* MnGe (space group P4/mmm): r²SCAN theoretical density 6.95 g/cm^3, energy above the convex hull of competing phases 128 meV atom⁻¹, cohesive energy 3.58 eV per atom, total density of states (TDOS) at EF 0.56 per eV per atom
* orthorhombic Sn3VO5 (space group #59): r²SCAN+U+rVV10 theoretical density 6.12 g/cm^3, energy above the convex hull of competing phases 285 meV atom⁻¹, total density of states (TDOS) at EF 0.11 per eV per atom
* triclinic Ca2Fe2(CO3)5 (space group #1): r²SCAN theoretical density 3.05 g/cm^3, energy above the convex hull of competing phases 21 meV atom⁻¹, cohesive energy 5.78 eV per atom
* γ-Fe2SiO4 (space group Fd-3m): r²SCAN+U theoretical density 4.82 g/cm^3, energy above the convex hull of competing phases 16 meV atom⁻¹; vs measured: density = 4.85 g/cm³ (spinel)
* amorphous Zr0.47Al0.31Hf0.11Y0.11O1.79: r²SCAN+rVV10 (remark: a learned potential made the glass) mass per unit volume 5.37 g/cm^3
* amorphous Mo57Ta25Zr18: r²SCAN (remark: a learned potential made the glass) density (d) 10.80 g/cm^3, ⟨CN⟩ 12.8, mean nearest-neighbour bond distance 2.972 Å, formation energy 0.199 eV per atom
* amorphous Si78Zr22 oxide: r²SCAN+rVV10 (remark: a learned potential made the glass) density (d) 2.850 g/cm^3, Young's modulus 69.5 GPa, mean cation coordination number 4.36, mean nearest-neighbour bond distance 1.748 Å, formation energy -3.09 eV per atom
* hexagonal Cr3AlC2 (space group #187): r²SCAN theoretical density 5.34 g/cm^3, energy above the convex hull of competing phases 69 meV atom⁻¹, cohesive energy 4.90 eV per atom, total density of states (TDOS) at EF 0.67 per eV per atom
* amorphous Fe89Ta11: r²SCAN (remark: a learned potential made the glass) density (d) 9.107 g/cm^3, ⟨CN⟩ 12.689, mean nearest-neighbour bond distance 2.626 Å, formation energy 0.120 eV per atom
* orthorhombic Zr16Ge16H (space group #25), treated as non-magnetic: r²SCAN theoretical density 7.21 g/cm^3, cohesive energy 5.52 eV per atom, total density of states (TDOS) at EF 0.34 per eV per atom
* trigonal ScGaS3 (space group #158): r²SCAN+rVV10 theoretical density 3.19 g/cm^3, energy above the convex hull of competing phases 31 meV atom⁻¹, cohesive energy 4.78 eV per atom
* tetragonal Sr11Ir4O24 (space group #88): r²SCAN theoretical density 6.40 g/cm^3
* Sm5Ir3 (space group P4/ncc): r²SCAN theoretical density 11.12 g/cm^3, energy above the convex hull of competing phases -31 meV atom⁻¹, total density of states (TDOS) at EF 0.66 per eV per atom
* CuTaO3 (space group C2/m): GGA-PBEsol theoretical density 7.04 g/cm^3, energy above the convex hull of competing phases 44 meV atom⁻¹
* L21 Co2HfGa: r²SCAN theoretical density 11.18 g/cm^3, energy above the convex hull of competing phases -79 meV atom⁻¹, cohesive energy 5.14 eV per atom, total density of states (TDOS) at EF 0.24 per eV per atom
* PdO2 (space group P-3m1): rev-vdW-DF2 theoretical density 6.65 g/cm^3, energy above the convex hull of competing phases 16 meV atom⁻¹; vs measured: PdO2 (rutile, P42/mnm): density = 7.44 g/cm³ (powder, pycnometric)
* Mg3Ag (space group P63/mmc): r²SCAN theoretical density 3.79 g/cm^3, energy above the convex hull of competing phases 20 meV atom⁻¹, cohesive energy 2.11 eV per atom, total density of states (TDOS) at EF 0.29 per eV per atom
* amorphous Bi0.39Al0.21W0.1Te0.3O1.8: r²SCAN+rVV10 (remark: a learned potential made the glass) mass per unit volume 6.54 g/cm^3
* Ba2Au3In4Ga (space group P-4m2): r²SCAN theoretical density 8.79 g/cm^3
* amorphous Ge0.35As0.26Se0.39: r²SCAN+rVV10 (remark: a learned potential made the glass) density (d) 4.670 g/cm^3, Young's modulus 27.162 GPa, ⟨CN⟩ 2.953, mean nearest-neighbour bond distance 2.456 Å, formation energy -0.064 eV per atom
* triclinic CrRuSbO7 (space group #2): r²SCAN+U+rVV10 theoretical density 6.10 g/cm^3, energy above the convex hull of competing phases 96 meV atom⁻¹, total density of states (TDOS) at EF 0.36 per eV per atom
* tetragonal Nb3V3C5N (space group #123): r²SCAN theoretical density 6.878 g/cm^3, mean nearest-neighbour distance 2.147 Å, lattice parameter along the a axis 3.071 Å, c 12.94 Å, avg. NN distance at the Nb site (6 neighbors) 2.167 Å
* orthorhombic La2NiSi (space group #38): r²SCAN theoretical density 6.26 g/cm^3, energy above the convex hull of competing phases 33 meV atom⁻¹, cohesive energy 4.86 eV per atom, total density of states (TDOS) at EF 0.66 per eV per atom
* tetragonal Bi2P3N7 (space group #113): r²SCAN theoretical density 6.92 g/cm^3, energy above the convex hull of competing phases 47 meV atom⁻¹, cohesive energy 4.26 eV per atom